Calculations on RbNaO (P4/nmm, tetragonal) with r2SCAN yield a K/G of 2.26, a longitudinal wave velocity of 4.06 km s⁻¹, a vt of 2.14 km s⁻¹, a Debye sound velocity vD of 2.40 km s⁻¹, a Debye temperature TD of 273 K and a lower limit of lattice thermal conductivity of 0.68 W/m·K.

Calculations on AgSbTe (C2/m, monoclinic) with r2SCAN+rVV10 yield a K/G of 3.52, a longitudinal wave velocity of 3.12 km s⁻¹, a vt of 1.42 km s⁻¹, a Debye sound velocity vD of 1.60 km s⁻¹, a Debye temperature TD of 159 K and a lower limit of lattice thermal conductivity of 0.37 W/m·K.

Calculations on BaTiCuAs2 (I-4m2) with r2SCAN (remark: metallic, and in good metals electrons carry most of the heat) yield a K/G of 1.86, a longitudinal wave velocity of 4.25 km s⁻¹, a vt of 2.38 km s⁻¹, a Debye sound velocity vD of 2.64 km s⁻¹, a Debye temperature TD of 279 K and a lower limit of lattice thermal conductivity of 0.63 W/m·K.

With r2SCAN+U, we obtain for SrMg2NiF8 (Cmmm, orthorhombic) a K/G of 2.64, a longitudinal wave velocity of 6.11 km s⁻¹, a vt of 3.07 km s⁻¹, a Debye sound velocity vD of 3.44 km s⁻¹, a Debye temperature TD of 438 K and a lower limit of lattice thermal conductivity of 1.2 W/m·K.

With r2SCAN, we obtain for Ba2Sr7 (P-3m1) (remark: metallic, and in good metals electrons carry most of the heat) a K/G of 1.72, a longitudinal wave velocity of 2.72 km s⁻¹, a vt of 1.56 km s⁻¹, a Debye sound velocity vD of 1.73 km s⁻¹, a Debye temperature TD of 133 K and a lower limit of lattice thermal conductivity of 0.22 W/m·K.

With r2SCAN, we obtain for YSc2Pt3 (P4/mmm) (remark: metallic, and in good metals electrons carry most of the heat) a K/G of 3.20, a longitudinal wave velocity of 4.19 km s⁻¹, a vt of 1.97 km s⁻¹, a Debye sound velocity vD of 2.21 km s⁻¹, a Debye temperature TD of 248 K and a lower limit of lattice thermal conductivity of 0.64 W/m·K.

Calculations on C6H4N2O7 (P2_1, monoclinic) with r2SCAN+rVV10 yield a K/G of 2.21, a longitudinal wave velocity of 4.09 km s⁻¹, a vt of 2.17 km s⁻¹, a Debye sound velocity vD of 2.43 km s⁻¹, a Debye temperature TD of 345 K and a lower limit of lattice thermal conductivity of 1.1 W/m·K.

Calculations on Sr2GeP2 (P2_1/c, monoclinic) with r2SCAN+rVV10 yield a K/G of 1.52, a longitudinal wave velocity of 4.73 km s⁻¹, a vt of 2.80 km s⁻¹, a Debye sound velocity vD of 3.10 km s⁻¹, a Debye temperature TD of 313 K and a lower limit of lattice thermal conductivity of 0.66 W/m·K.

Calculations on KZnBP2O8 (C2/c, monoclinic) with r2SCAN yield a K/G of 1.83, a longitudinal wave velocity of 4.91 km s⁻¹, a vt of 2.76 km s⁻¹, a Debye sound velocity vD of 3.07 km s⁻¹, a Debye temperature TD of 388 K and a lower limit of lattice thermal conductivity of 1.0 W/m·K.

Calculations on GdNb2O6 (P-1, triclinic) with r2SCAN yield a K/G of 2.23, a longitudinal wave velocity of 5.82 km s⁻¹, a vt of 3.08 km s⁻¹, a Debye sound velocity vD of 3.44 km s⁻¹, a Debye temperature TD of 427 K and a lower limit of lattice thermal conductivity of 1.2 W/m·K.

Calculations on Sn(PO4)F (Pnma, orthorhombic) with r2SCAN yield a K/G of 1.56, a longitudinal wave velocity of 5.34 km s⁻¹, a vt of 3.14 km s⁻¹, a Debye sound velocity vD of 3.48 km s⁻¹, a Debye temperature TD of 443 K and a lower limit of lattice thermal conductivity of 1.2 W/m·K.

Calculations on SrPd6As2 (P4/mmm, tetragonal) with r2SCAN (remark: metallic, and in good metals electrons carry most of the heat) yield a K/G of 3.42, a longitudinal wave velocity of 3.49 km s⁻¹, a vt of 1.60 km s⁻¹, a Debye sound velocity vD of 1.80 km s⁻¹, a Debye temperature TD of 206 K and a lower limit of lattice thermal conductivity of 0.55 W/m·K.

Calculations on Mg4RhPtGe2 (P-6m2) with r2SCAN (remark: metallic, and in good metals electrons carry most of the heat) yield a K/G of 1.66, a longitudinal wave velocity of 5.26 km s⁻¹, a vt of 3.04 km s⁻¹, a Debye sound velocity vD of 3.38 km s⁻¹, a Debye temperature TD of 388 K and a lower limit of lattice thermal conductivity of 0.94 W/m·K.

With r2SCAN+rVV10, we obtain for Cs2ZrTe3 (Cmcm, orthorhombic) a K/G of 3.19, a longitudinal wave velocity of 2.30 km s⁻¹, a vt of 1.08 km s⁻¹, a Debye sound velocity vD of 1.22 km s⁻¹, a Debye temperature TD of 102 K and a lower limit of lattice thermal conductivity of 0.20 W/m·K.

Calculations on MoAl2 (Cmcm, orthorhombic) with r2SCAN (remark: metallic, and in good metals electrons carry most of the heat) yield a K/G of 1.45, a longitudinal wave velocity of 7.39 km s⁻¹, a vt of 4.43 km s⁻¹, a Debye sound velocity vD of 4.90 km s⁻¹, a Debye temperature TD of 592 K and a lower limit of lattice thermal conductivity of 1.5 W/m·K.

Calculations on C10H15LiO2S (P-1, triclinic) with r2SCAN+rVV10 yield a K/G of 2.72, a longitudinal wave velocity of 3.47 km s⁻¹, a vt of 1.72 km s⁻¹, a Debye sound velocity vD of 1.94 km s⁻¹, a Debye temperature TD of 277 K and a lower limit of lattice thermal conductivity of 0.89 W/m·K.

With r2SCAN, we obtain for Hf6FeCo (Amm2, orthorhombic) (remark: metallic, and in good metals electrons carry most of the heat) a K/G of 2.73, a longitudinal wave velocity of 3.69 km s⁻¹, a vt of 1.83 km s⁻¹, a Debye sound velocity vD of 2.05 km s⁻¹, a Debye temperature TD of 228 K and a lower limit of lattice thermal conductivity of 0.57 W/m·K.

Calculations on Mn2Rh3Zn (Cmmm) with r2SCAN (remark: metallic, and in good metals electrons carry most of the heat) yield a K/G of 2.34, a longitudinal wave velocity of 5.40 km s⁻¹, a vt of 2.82 km s⁻¹, a Debye sound velocity vD of 3.15 km s⁻¹, a Debye temperature TD of 392 K and a lower limit of lattice thermal conductivity of 1.1 W/m·K.

Calculations on La4Ag2C (C2/m) with r2SCAN yield a K/G of 2.81, a longitudinal wave velocity of 3.15 km s⁻¹, a vt of 1.55 km s⁻¹, a Debye sound velocity vD of 1.74 km s⁻¹, a Debye temperature TD of 170 K and a lower limit of lattice thermal conductivity of 0.38 W/m·K.

With r2SCAN+rVV10, we obtain for Cs3GeS3 (C2/m) a K/G of 1.83, a longitudinal wave velocity of 3.10 km s⁻¹, a vt of 1.74 km s⁻¹, a Debye sound velocity vD of 1.94 km s⁻¹, a Debye temperature TD of 177 K and a lower limit of lattice thermal conductivity of 0.35 W/m·K.

Calculations on Hf4Zn2In5 (P2/m, monoclinic) with r2SCAN (remark: metallic, and in good metals electrons carry most of the heat) yield a K/G of 1.70, a longitudinal wave velocity of 4.17 km s⁻¹, a vt of 2.40 km s⁻¹, a Debye sound velocity vD of 2.66 km s⁻¹, a Debye temperature TD of 290 K and a lower limit of lattice thermal conductivity of 0.67 W/m·K.

Calculations on SrAu2(SO4)4 (C2/m, monoclinic) with r2SCAN yield a K/G of 1.35, a longitudinal wave velocity of 3.42 km s⁻¹, a vt of 2.09 km s⁻¹, a Debye sound velocity vD of 2.30 km s⁻¹, a Debye temperature TD of 276 K and a lower limit of lattice thermal conductivity of 0.69 W/m·K.

Calculations on Eu3RuO7 (Cmcm, orthorhombic) with r2SCAN yield a K/G of 1.82, a longitudinal wave velocity of 5.55 km s⁻¹, a vt of 3.12 km s⁻¹, a Debye sound velocity vD of 3.47 km s⁻¹, a Debye temperature TD of 438 K and a lower limit of lattice thermal conductivity of 1.2 W/m·K.

Calculations on CaScZn2 (P4/mmm, tetragonal) with r2SCAN (remark: metallic, and in good metals electrons carry most of the heat) yield a K/G of 1.50, a longitudinal wave velocity of 4.95 km s⁻¹, a vt of 2.95 km s⁻¹, a Debye sound velocity vD of 3.26 km s⁻¹, a Debye temperature TD of 351 K and a lower limit of lattice thermal conductivity of 0.79 W/m·K.

With r2SCAN, we obtain for SrMg2Ag2Sn2 (R-3m, rhombohedral) (remark: metallic, and in good metals electrons carry most of the heat) a K/G of 1.76, a longitudinal wave velocity of 3.85 km s⁻¹, a vt of 2.19 km s⁻¹, a Debye sound velocity vD of 2.43 km s⁻¹, a Debye temperature TD of 250 K and a lower limit of lattice thermal conductivity of 0.54 W/m·K.

With r2SCAN+rVV10, we obtain for AgCrTe4 (P2/m) (remark: metallic, and in good metals electrons carry most of the heat) a K/G of 1.65, a longitudinal wave velocity of 3.10 km s⁻¹, a vt of 1.80 km s⁻¹, a Debye sound velocity vD of 1.99 km s⁻¹, a Debye temperature TD of 196 K and a lower limit of lattice thermal conductivity of 0.41 W/m·K.

With r2SCAN, we obtain for La2RuAuC (P4/mmm, tetragonal) (remark: metallic, and in good metals electrons carry most of the heat) a K/G of 2.71, a longitudinal wave velocity of 4.17 km s⁻¹, a vt of 2.08 km s⁻¹, a Debye sound velocity vD of 2.33 km s⁻¹, a Debye temperature TD of 247 K and a lower limit of lattice thermal conductivity of 0.59 W/m·K.

With r2SCAN, we obtain for MnNi4Ge (C2/m) (remark: metallic, and in good metals electrons carry most of the heat) a K/G of 2.55, a longitudinal wave velocity of 5.68 km s⁻¹, a vt of 2.88 km s⁻¹, a Debye sound velocity vD of 3.23 km s⁻¹, a Debye temperature TD of 428 K and a lower limit of lattice thermal conductivity of 1.3 W/m·K.

Calculations on La2PdAl7 (I4_1md, tetragonal) with r2SCAN (remark: metallic, and in good metals electrons carry most of the heat) yield a K/G of 1.65, a longitudinal wave velocity of 5.67 km s⁻¹, a vt of 3.28 km s⁻¹, a Debye sound velocity vD of 3.64 km s⁻¹, a Debye temperature TD of 395 K and a lower limit of lattice thermal conductivity of 0.90 W/m·K.

Calculations on Y3ZnN (Pm-3m) with r2SCAN (remark: metallic, and in good metals electrons carry most of the heat) yield a K/G of 1.32, a longitudinal wave velocity of 5.74 km s⁻¹, a vt of 3.53 km s⁻¹, a Debye sound velocity vD of 3.89 km s⁻¹, a Debye temperature TD of 416 K and a lower limit of lattice thermal conductivity of 0.92 W/m·K.

Calculations on Mn2Ni3IrGa2 (P-4m2, tetragonal) with r2SCAN (remark: metallic, and in good metals electrons carry most of the heat) yield a K/G of 3.12, a longitudinal wave velocity of 5.00 km s⁻¹, a vt of 2.37 km s⁻¹, a Debye sound velocity vD of 2.67 km s⁻¹, a Debye temperature TD of 341 K and a lower limit of lattice thermal conductivity of 1.0 W/m·K.

With r2SCAN, we obtain for GdCrB4 (Pbam, orthorhombic) (remark: metallic, and in good metals electrons carry most of the heat) a K/G of 0.96, a longitudinal wave velocity of 8.24 km s⁻¹, a vt of 5.44 km s⁻¹, a Debye sound velocity vD of 5.95 km s⁻¹, a Debye temperature TD of 822 K and a lower limit of lattice thermal conductivity of 2.3 W/m·K.